First-principles data

Crystal & Symmetry & Method & Result \\
\hline
C16H4F6P2S2 & P-1 & HSE06+D3 & unit cell volume (30 atoms) 383.9 Å³ \\
NaScIn2F6 & R3m & r2SCAN & unit cell volume (hexagonal axes) 483.6 Å³; number of atoms in the cell 30 \\
auric oxide & Fdd2 & HSE06 & unit cell volume 531.6 Å³; number of atoms in the cell 40; volume per atom 13.29 Å³ \\
ZrPtSi & F-43m & LDA & unit cell volume (12 atoms) 221.0 Å³; volume per atom 18.42 Å³ \\
UPt2Ge2 & P4/nmm & r2SCAN & unit cell volume 186.0 Å³; number of atoms in the cell 10; volume per atom 18.60 Å³ \\
AuAgGa2 & Fm-3m & PET-OMAD-S (machine-learned potential) & unit cell volume 270.1 Å³; number of formula units Z 4 \\
FeCoP3Se & P-1 & r2SCAN & unit cell volume 165.0 Å³; number of formula units Z 2 \\
C15H6F3NO6S & P-1 & r2SCAN+rVV10 & unit cell volume (64 atoms) 690.6 Å³ \\
NdSiS3 & P21/c & r2SCAN+rVV10 & unit cell volume 444.4 Å³; number of formula units Z 4 \\
Y3AlO & Pm-3m & r2SCAN & unit cell volume 105.1 Å³; number of atoms in the cell 5 \\
Se & P3121 & PBE+D3(BJ) & unit cell volume 72.55 Å³; number of atoms in the cell 3 \\
K2H4SnS2O10 & P-1 & MACE-MPA-0 (machine-learned potential) & unit cell volume 269.0 Å³; number of atoms in the cell 19 \\
ScRh6Ge4 & P-6m2 & r2SCAN & unit cell volume 165.7 Å³; number of formula units Z 1 \\
Ca3MgCdO5 & P3m1 & r2SCAN & unit cell volume 135.5 Å³; number of atoms in the cell 10 \\
β-mercury & - & vdW-DF-cx & unit cell volume (2 atoms) 49.20 Å³; volume per atom 24.60 Å³ \\
Y3AlIn2N6 & P31m & PBEsol & unit cell volume 187.0 Å³; number of formula units Z 1; volume per atom 15.58 Å³ \\
Nb2WCrN2 & P4mm & PBE & unit cell volume 71.44 Å³; number of atoms in the cell 6 \\
Ca2Co5Ge4 & Fmmm & r2SCAN & unit cell volume (44 atoms) 704.0 Å³ \\
Zr4InGaC2 & R-3m & PET-MAD-S 1.6 (machine-learned potential) & unit cell volume (hexagonal axes) 425.6 Å³; number of formula units Z 3 \\
La2HfIr4Si3 & P-4m2 & r2SCAN & unit cell volume (10 atoms) 185.5 Å³ \\
NaLiC12 & P-6m2 & r2SCAN & unit cell volume 130.9 Å³; number of atoms in the cell 14 \\
Ca3CdS4 & Pmmm & HSE06 & unit cell volume 179.9 Å³; number of formula units Z 1; volume per atom 22.49 Å³ \\
Ni4SiGe & P-6m2 & RPBE & unit cell volume (6 atoms) 70.58 Å³; volume per atom 11.76 Å³ \\
HgSnBi2 & I-42d & r2SCAN+rVV10 & unit cell volume 604.2 Å³; number of atoms in the cell 16 \\
Mn4BiAs2 & P63/mmc & r2SCAN & unit cell volume 280.7 Å³; number of atoms in the cell 14 \\
HfPtGa & P-6m2 & r2SCAN & unit cell volume 50.54 Å³; number of atoms in the cell 3 \\
Li2NiAuO4 & I4/mmm & r2SCAN+U & unit cell volume 148.6 Å³; number of atoms in the cell 16 \\
GaB2NAs2 & P3m1 & rSCAN & unit cell volume (Z = 1) 78.62 Å³; volume per atom 13.10 Å³ \\
CoPdSi2 & P21 & PET-OMat-S (machine-learned potential) & unit cell volume (8 atoms) 100.7 Å³; volume per atom 12.59 Å³ \\
Cd5Hg3S8 & P3m1 & r2SCAN+D3(BJ)-ATM+SOC & unit cell volume (16 atoms) 403.6 Å³ \\
La2TaAsO8 & Cm & PBEsol & unit cell volume (Z = 2) 304.5 Å³ \\
K2Al2As2O7 & Imm2 & r2SCAN+rVV10 & unit cell volume (Z = 2) 440.7 Å³ \\